Calculated properties

crystal, symmetry, system, functional, remark, result
Ta4SiSe8, F-43m, -, r2SCAN meta-GGA, -, energy above hull 130 meV/atom; cohesive energy 5.12 eV/atom; states at Fermi level 0.64 per eV per atom; unenhanced Sommerfeld coefficient 19.5 mJ/(mol K²); density 8.17 g/cm³; formation energy with spin-orbit coupling -0.756 eV/atom
NdPS, Pnma, -, r2SCAN meta-GGA, -, isochoric heat capacity (50 K) 15.9 J/(mol K); isochoric heat capacity (100 K) 39.6 J/(mol K); isochoric heat capacity (200 K) 60.9 J/(mol K); isochoric heat capacity (298 K) 67.8 J/(mol K); isochoric heat capacity (600 K) 72.9 J/(mol K); isochoric heat capacity (1000 K) 74.1 J/(mol K)
orthorhombic Ru2CuAl3, Cmmm, -, r2SCAN meta-GGA, -, energy above hull 0.0 meV/atom; cohesive energy 5.21 eV/atom; states at Fermi level 0.32 per eV per atom; unenhanced Sommerfeld coefficient 4.56 mJ/(mol K²); density 7.32 g/cm³
amorphous Al12Cu29W59, -, -, r2SCAN meta-GGA, a learned potential made the glass; some cells are partly ordered, vibrational entropy at 300 K 4.21 k_B per atom; zero-point energy 30.5 meV/atom
Li8BiMg48Sc7O64, I4/mmm, -, "a learned potential, harmonic, on a structure that the potential relaxed and DFT didn't", -, zero-point energy by a learned potential 73.2 meV per atom; vibrational entropy at 298 K by a learned potential 1805 J/(mol K)
tetragonal zirconium silicon selenide (ZrSiSe), P4/nmm, -, DFT (PBEsol), -, mean linear thermal expansion coefficient at 300 K 8.410 10⁻⁶/K; mean Grüneisen parameter at 300 K 1.293; heat capacity at constant pressure at 300 K 68.49 J/(mol K); entropy at 298.15 K 80.46 J/(mol K)
tetragonal MgHgSi2Sb4, I-4, -, r2SCAN meta-GGA, -, lowest optical phonon at the zone centre (negative if imaginary) 35.22 cm⁻¹; mean linear thermal expansion coefficient at 300 K 5.447 10⁻⁶/K; mean Grüneisen parameter at 300 K 0.644; heat capacity at constant pressure at 300 K 185.68 J/(mol K); entropy at 298.15 K 301.12 J/(mol K)
YNi4P3, P4/mmm, -, r2SCAN meta-GGA, -, energy above hull 23 meV/atom; cohesive energy 4.97 eV/atom; states at Fermi level 0.56 per eV per atom; unenhanced Sommerfeld coefficient 10.56 mJ/(mol K²); density 6.61 g/cm³
amorphous Ta0.31Te0.69O2.155, -, -, r2SCAN+rVV10, a learned potential made the glass, vibrational entropy at 300 K 2.74 k_B per atom; zero-point energy 64.9 meV/atom
monoclinic Ba6As2PTe, P21/c, -, r2SCAN+rVV10, -, energy above hull 125 meV/atom; cohesive energy 3.86 eV/atom; states at Fermi level 0.31 per eV per atom; unenhanced Sommerfeld coefficient 7.3 mJ/(mol K²); density 4.51 g/cm³; formation energy with spin-orbit coupling -1.311 eV/atom
tetragonal WMo2, I4/mmm, -, r2SCAN meta-GGA, -, energy above hull 2 meV/atom; cohesive energy 6.41 eV/atom; states at Fermi level 0.50 per eV per atom; unenhanced Sommerfeld coefficient 3.51 mJ/(mol K²); density 13.22 g/cm³; formation energy with spin-orbit coupling 0.004 eV/atom
La2Ti4O11, C2/c, -, r2SCAN meta-GGA, -, vibrational entropy (50 K) 20 J/(mol K); vibrational entropy (100 K) 78 J/(mol K); vibrational entropy (200 K) 209 J/(mol K); vibrational entropy (298 K) 325 J/(mol K); vibrational entropy (600 K) 576 J/(mol K); vibrational entropy (1000 K) 784 J/(mol K)
cubic La4RuZn, F-43m, -, r2SCAN meta-GGA, -, energy above hull 22 meV/atom; cohesive energy 4.19 eV/atom; states at Fermi level 1.00 per eV per atom; unenhanced Sommerfeld coefficient 14.22 mJ/(mol K²); density 6.97 g/cm³
tetragonal Zr3Mn2Ga, P4/mmm, -, r2SCAN meta-GGA, -, energy above hull 142 meV/atom; cohesive energy 4.60 eV/atom; states at Fermi level 0.58 per eV per atom; unenhanced Sommerfeld coefficient 8.16 mJ/(mol K²); density 6.65 g/cm³
CoPtNi2Al4, P4mm, "(110) surface, 6.1 Å film", PBEsol+DMFT, -, electronic heat capacity coefficient γ 15.152 mJ/(mol K²)
tetragonal MgHf4Zn5, P4/mmm, -, r2SCAN meta-GGA, -, energy above hull 48 meV/atom; cohesive energy 3.64 eV/atom; states at Fermi level 0.35 per eV per atom; unenhanced Sommerfeld coefficient 8.2 mJ/(mol K²); density 10.06 g/cm³; formation energy with spin-orbit coupling -0.187 eV/atom
trigonal LiAgVF6, P312, lattice fixed to that of NaLiVF6, PBEsol+DMFT, -, electronic heat capacity coefficient γ 48.231 mJ/(mol K²)
orthorhombic HfTi3N4, Cmmm, -, r2SCAN meta-GGA, -, isochoric heat capacity (50 K) 15.2 J/(mol K); isochoric heat capacity (100 K) 54.4 J/(mol K); isochoric heat capacity (200 K) 116.8 J/(mol K); isochoric heat capacity (298 K) 151.2 J/(mol K); isochoric heat capacity (600 K) 184.8 J/(mol K); isochoric heat capacity (1000 K) 194.4 J/(mol K)
amorphous N0.52Si0.48 (2.982 g/cm3), -, -, r2SCAN+rVV10, a learned potential made the glass, vibrational entropy at 300 K 1.29 k_B per atom; zero-point energy 105 meV/atom
triclinic (H3O)4HfRuF12, P-1, -, "a learned potential, harmonic, on a structure that the potential relaxed and DFT didn't", -, ratio of the lowest phonon gap's upper edge to its lower (1 if there is no gap) by a learned potential 1.04; zero-point energy by a learned potential 162.2 meV per atom; vibrational entropy at 298 K by a learned potential 516 J/(mol K)
CsCl-type RhIn, -, -, PBEsol+DMFT, -, electronic heat capacity coefficient γ 4.502 mJ/(mol K²)
amorphous Ni35Ta65, -, -, r2SCAN meta-GGA, a learned potential made the glass, states at Fermi level 0.84 per eV per atom; bare Sommerfeld coefficient 2.4 ×10⁻⁴ k_B/K per atom
monoclinic CH3NH3AsO2·H2O, P21, -, r2SCAN+rVV10, -, vibrational entropy (50 K) 21 J/(mol K); vibrational entropy (100 K) 60 J/(mol K); vibrational entropy (200 K) 126 J/(mol K); vibrational entropy (298 K) 179 J/(mol K); vibrational entropy (600 K) 304 J/(mol K); vibrational entropy (1000 K) 427 J/(mol K)
cubic ZrTi7N8, Fm-3m, -, r2SCAN meta-GGA, -, heat capacity at constant pressure at 300 K 312 J/(mol K); specific heat at 300 K 0.580 J/(g K); electrons part of heat capacity 5 J/(mol K)
tetragonal MoIr, P4/mmm, -, DFT (PBEsol), -, entropy at 298.15 K 66.48 J/(mol K)
rhombohedral BaPa4O10, R-3m, -, r2SCAN meta-GGA, -, energy above hull 12 meV/atom; cohesive energy 7.53 eV/atom; states at Fermi level 0.32 per eV per atom; unenhanced Sommerfeld coefficient 11.4 mJ/(mol K²); density 9.43 g/cm³; formation energy with spin-orbit coupling -3.823 eV/atom
amorphous Si70H30 at 1.919 g/cm³, -, -, r2SCAN+rVV10, a learned potential made the glass, vibrational entropy at 300 K 2.02 k_B per atom; zero-point energy 103 meV/atom
cubic Ru4Hf3Si, Im-3m, -, PET-OMAD-S (machine-learned potential), -, mean linear thermal expansion coefficient at 300 K 7.498 10⁻⁶/K; mean Grüneisen parameter at 300 K 1.913; heat capacity at constant pressure at 300 K 189.36 J/(mol K); entropy at 298.15 K 246.88 J/(mol K)
orthorhombic Fe4PtNi, Cmmm, (001) in-plane biaxial strain of -0.8%, PBEsol+DMFT, -, electronic heat capacity coefficient γ 100.86 mJ/(mol K²)
rhombohedral Sc2MgPt4Zn, R-3m, -, r2SCAN meta-GGA, -, energy above hull 40 meV/atom; cohesive energy 5.30 eV/atom; states at Fermi level 0.45 per eV per atom; unenhanced Sommerfeld coefficient 8.56 mJ/(mol K²); density 12.26 g/cm³; formation energy with spin-orbit coupling -1.019 eV/atom
"amorphous Si–H (54 at.% Si and 46 at.% H, 1.704 g/cm3)", -, -, r2SCAN+rVV10, a learned potential made the glass, vibrational entropy at 300 K 1.79 k_B per atom; zero-point energy 128 meV/atom
orthorhombic NbRhP, Pnma, -, r2SCAN meta-GGA, -, energy above hull 0.0 meV/atom; cohesive energy 6.06 eV/atom; states at Fermi level 0.59 per eV per atom; unenhanced Sommerfeld coefficient 4.17 mJ/(mol K²); density 8.85 g/cm³